Computed values

Compound	Space group	Functional	μ$_{0M}$ [T]	Spin polarization at the Fermi level [%]
orthorhombic Ni3 Pd3 Pt2	Immm, No. 71	DFT (r2SCAN)	0.48	-76